Simulation summary

compound  space group  case  theory  remark  result
Mn2ScS4  No. 76  -  r2SCAN shifted to the HSE06 gap  -  refractive index for 589 nm light polarised normal to the c axis 3.09; n (E ∥ c, λ = 589 nm) 3.62
Sr2MnWO6  No. 12  -  r2SCAN+U  -  m_e* 2.40 m_e
MgZr2Al  No. 123  neutral aluminum antisite on the magnesium site (AlMg), 36-atom cell, μ_i = μ_i(pure element)  optB88-vdW  doubtful: it includes the strain energy of another functional's geometry  formation energy -0.77 eV
P63mc CdS(0001)A on Fm-3m Na2Se(111)  -  -  r2SCAN+rVV10 with HSE06 band edges  -  valence band offset (CdS relative to Na2Se) 0.28 eV; conduction band offset (CdS relative to Na2Se) -0.48 eV